Calculated properties

crystal  space group  theory  remark  result
Li$_2$N$_2$Ti  P-3m1, #164  r2SCAN  -  cell volume V (5 atoms) 43.70 Å³
B$_2$Ba$_2$MgO$_6$  C2/m, #12  PBEsol  -  cell volume V (Z = 2) 268.7 Å³
zinc sulfate  F-43m, #216  r2SCAN  -  cell volume V (24 atoms) 472.6 Å³
tin antimonide  Immm, #71  LDA  -  cell volume V 110.2 Å³; number of atoms in the cell 4; volume per atom 27.55 Å³
Ta2O5  P21/m  r2SCAN+rVV10  doubtful: it relaxed to a cell whose proportions differ from the given one's by over 8%  cell volume V 160.3 Å³; number of formula units Z 2
WCrSi2C4  P3m1  SevenNet-0 (machine-learned potential)  -  cell volume V (8 atoms) 87.77 Å³
CCoCr$_2$Y  P4/mmm, #123  r2SCAN  doubtful: the cell isn't fully relaxed  cell volume V 66.99 Å³; number of atoms in the cell 5
copper nitride  Pm-3m, #221  HISS  -  cell volume V 55.23 Å³; number of formula units Z 1; volume per atom 13.81 Å³